Within DFT (PBEsol), Pb$_{3}$Sn$_{2}$S$_{2}$Se$_{3}$ in R3m, no. 160 is found to have a conventional cell volume (hexagonal axes) of 792.5 Å³ and a number of atoms in the cell of 30. Within DFT (LDA), NiS$_{6}$F$_{2}$ in P$\bar{1}$, no. 2 is found to have a conventional cell volume (9 atoms) of 147.1 Å³. NaOsO3 in Pnma was studied in revTPSS, where its unit cell volume (20 atoms) equals 219.4 Å³ and its volume per atom equals 10.97 Å³. GeSi4C5 in R3m was studied in DFT (r2SCAN), where its volume of the unit cell (hexagonal axes) equals 319.3 Å³, its number of formula units Z equals 3 and its volume per atom equals 10.64 Å³. Within DFT (r2SCAN), the Ca-Pt-Ga-Al compound CaPtGaAl$_{2}$ in I4mm, no. 107 is found to have a volume of the unit cell of 191.6 Å³ and a number of atoms in the cell of 10. Within r2SCAN+D3(BJ), Lu$_{2}$S$_{3}$ (lutetium sulfide) in R$\bar{3}$m, no. 166 is found to have a unit cell volume (hexagonal axes) of 375.3 Å³ and a number of formula units Z of 3. Within DFT (r2SCAN), Hf$_{2}$CN in C2/m, no. 12 is found to have a volume of the conventional unit cell of 192.8 Å³, a number of formula units Z of 4 and a volume per atom of 12.05 Å³. Within GFN1-xTB (tight binding), Pb$_{3}$MgSe$_{4}$ (lead magnesium selenide) in P4/mmm, no. 123 is found to have a volume of the unit cell (8 atoms) of 200.2 Å³. Within DFT (PBE), TaNbC$_{2}$ (tantalum niobium carbide) in C2/m, no. 12 is found to have a unit cell volume of 269.5 Å³ and a number of formula units Z of 6. Sr4FeO5 in Cmcm was studied in r2SCAN+U, where its unit-cell volume (40 atoms) equals 656.4 Å³. Ca3In in Fm-3m was studied in DFT (PBEsol), where its unit-cell volume equals 499.7 Å³ and its number of formula units Z equals 4. Within MS-PBEl, the Pd-Ag-Al compound Pd$_{2}$Ag$_{2}$Al in I4/mmm, no. 139 is found to have a volume of the conventional unit cell (10 atoms) of 154.4 Å³ and a volume per atom of 15.44 Å³. Mo$_{3}$O$_{5}$ (molybdenum oxide) in P$\bar{1}$, no. 2 was studied in r2SCAN+U, where its unit cell volume equals 201.8 Å³ and its number of atoms in the cell equals 16. Within MACE-MPA-0 (machine-learned potential), ordered FeGa$_{0.6}$Al$_{0.4}$ in C2/m, no. 12 is found to have a conventional cell volume (20 atoms) of 254.0 Å³ and a volume per atom of 12.70 Å³. A15 V3Ir in Pm-3n was studied in PET-MAD-S 1.6 (machine-learned potential), where its unit-cell volume equals 107.4 Å³ and its number of atoms in the cell equals 8. Nb4W2Mo3 in P-3m1 was studied in PET-OMat-S (machine-learned potential), where its unit cell volume equals 152.0 Å³, its number of formula units Z equals 1 and its volume per atom equals 16.89 Å³. Within DFT (PBE), full-Heusler Pd$_{2}$MnSn is found to have a unit-cell volume (Z = 4) of 265.1 Å³. Ac$_{4}$AsSe$_{2}$S in P2/m, no. 10 was studied in r2SCAN+rVV10, where its unit cell volume equals 246.8 Å³, its number of formula units Z equals 1 and its volume per atom equals 30.85 Å³. Within DFT (r2SCAN), Mg$_{2}$Sn$_{2}$As$_{3}$P in C2, no. 5 is found to have a unit-cell volume (16 atoms) of 431.4 Å³ and a volume per atom of 26.96 Å³. Ag$_{2}$MgGaF$_{7}$ (silver magnesium gallium fluoride) in Imma, no. 74 was studied in DFT (r2SCAN), where its cell volume equals 567.2 Å³ and its number of atoms in the cell equals 44. Within SCAN, halite (NaCl) is found to have a cell volume V (8 atoms) of 171.7 Å³. GdScV$_{2}$Ge$_{2}$ (gadolinium scandium vanadium germanide) in I4mm, no. 107 was studied in DFT (r2SCAN), where its conventional cell volume (12 atoms) equals 232.9 Å³ and its volume per atom equals 19.41 Å³. Within r2SCAN+rVV10, ZnVO3F in C2/m is found to have a cell volume of 272.9 Å³, a number of atoms in the cell of 24 and a volume per atom of 11.37 Å³. W in Cccm, no. 66 was studied in SOGGA, where its volume of the conventional unit cell (12 atoms) equals 192.2 Å³. Within DFT (PBEsol), the Ti-Nb-Fe compound Ti$_{3}$NbFe$_{2}$ in P4/mmm, no. 123 is found to have a cell volume of 83.66 Å³ and a number of formula units Z of 1. Within DFT (r2SCAN), La$_{3}$AlTiTe$_{7}$ (lanthanum aluminum titanium telluride) in P6$_{3}$, no. 173 is found to have a unit cell volume of 772.8 Å³, a number of formula units Z of 2 and a volume per atom of 32.20 Å³. Within DFT (PBEsol), TiTaMoRu3 in P3m1 is found to have a volume of the unit cell (6 atoms) of 88.51 Å³. Within DFT (r2SCAN), the La-Au-In compound La$_{2}$AuIn in Fm$\bar{3}$m, no. 225 is found to have a cell volume (16 atoms) of 469.3 Å³ and a volume per atom of 29.33 Å³. Within HSEsol, D022 TiAl$_{3}$ is found to have a cell volume V (8 atoms) of 123.2 Å³ and a volume per atom of 15.40 Å³. Within DFT (PBE), TiSiCSn in P3m1, no. 156 is found to have a conventional cell volume (8 atoms) of 146.2 Å³. HfNbTi$_{2}$O$_{8}$ (hafnium niobium titanium oxide) in C2/m, no. 12 was studied in MACE-MPA-0 (machine-learned potential), where its unit cell volume equals 280.4 Å³ and its number of atoms in the cell equals 24. Nb$_{4}$N$_{5}$ (niobium nitride) in I4/m, no. 87 was studied in DFT (r2SCAN), where its unit cell volume (18 atoms) equals 202.5 Å³.